DFT results

Ga3BO6 (Cm, monoclinic)
functional: r2SCAN
unit cell volume (Z = 6): 699.0 Å³

ScCu2GaO4 (P312, trigonal)
functional: PBEsol
unit cell volume: 281.1 Å³
number of atoms in the cell: 24
volume per atom: 11.71 Å³

NiCrO3 (R-3)
functional: r2SCAN
unit cell volume (hexagonal axes, Z = 6): 281.4 Å³

Au4CaSb2 (R-3m, rhombohedral)
functional: r2SCAN
unit cell volume (hexagonal axes): 476.7 Å³
number of formula units Z: 3

scheelite-type barium tungsten oxide
functional: r2SCAN
unit cell volume: 404.6 Å³
number of formula units Z: 4

RuIn3 (P42/mnm)
functional: r²SCAN+D4
unit cell volume: 356.6 Å³
number of atoms in the cell: 16

CaRuRhAs2 (I-4m2, tetragonal)
functional: r2SCAN
unit cell volume (Z = 2): 185.2 Å³
volume per atom: 18.52 Å³

hafnium(IV) chloride (HfCl4) (P2/c, monoclinic)
functional: optB88-vdW
unit cell volume (Z = 2): 264.5 Å³
volume per atom: 26.45 Å³